tetragonal Ag2GeHgSe4 [I-42m]
functional: PET-OMAD-S (machine-learned potential)
lowest optical-branch frequency at the BZ center (negative for an imaginary mode): -45.87 cm^-1

monoclinic Cl4NaOTa [C2], biaxially strained by -1.6% in the (100) plane
functional: rVV10
lowest optical-branch frequency at the BZ center (negative for an imaginary mode): 31.63 cm^-1

trigonal MgO2Sr [P3121], lattice parameters set to BaMgO2 values
functional: r²SCAN
lowest optical-branch frequency at the BZ center (negative for an imaginary mode): 59.27 cm^-1
average high-frequency dielectric constant: 3.116
mean long-wavelength refractive index: 1.765
birefringence Δn (n_e − n_o): 0.014

hexagonal CGaMnTi [P63mc]
functional: GGA-PBEsol
lowest optical-branch frequency at the BZ center (negative for an imaginary mode): 96.09 cm^-1

hexagonal Mo2NiRu3 [P-6m2]
functional: GGA-PBEsol
lowest optical-branch frequency at the BZ center (negative for an imaginary mode): 68.09 cm^-1

tetragonal MgNiPtZn [I-4m2]
functional: PET-OMat-S (machine-learned potential)
lowest optical-branch frequency at the BZ center (negative for an imaginary mode): 133.4 cm^-1

orthorhombic Ag2GeMgS2Se2 [Fmm2]
functional: PET-OMAD-S (machine-learned potential)
lowest optical-branch frequency at the BZ center (negative for an imaginary mode): 31.19 cm^-1

trigonal ordered ZnS0.5Te0.5 [P3m1], ε_[11-20] = +3%, uniaxial
functional: MACE-MPA-0 (machine-learned potential)
lowest optical-branch frequency at the BZ center (negative for an imaginary mode): 30.64 cm^-1

orthorhombic Ca3CdO4 [Pmmm]
functional: vdW-DF2
lowest optical-branch frequency at the BZ center (negative for an imaginary mode): 100.3 cm^-1

C15 TaV2 [Fd-3m], -2% uniaxial strain along [110]
functional: HSE
lowest optical-branch frequency at the BZ center (negative for an imaginary mode): 91.35 cm^-1

cubic AuBeLiZr [F-43m]
functional: GGA-PBEsol
lowest optical-branch frequency at the BZ center (negative for an imaginary mode): 187.4 cm^-1
lattice thermal conductivity (κ_xx + κ_yy + κ_zz)/3 at 300 K: 8.723 W m-1 K-1
mean κ_lat of the monoisotopic crystal at T = 300 K: 8.982 W m-1 K-1

trigonal Co2Nb3NiSi3 [P3m1]
functional: MACE-MPA-0 (machine-learned potential)
lowest optical-branch frequency at the BZ center (negative for an imaginary mode): 77.89 cm^-1